First-principles data

formula, space group, functional, remark, net magnetic moment [μB/formula unit]
Zn₂HgMg₂Se₅, #119, HSE06, -, 0.00
BiMn, #194, AM05, -, 3.39
Th₂NdSb₃Te, #9, r²SCAN+rVV10, 4f moments left out, 0.00
Rb2LiWBr6, P-6m2, r²SCAN, -, 0.00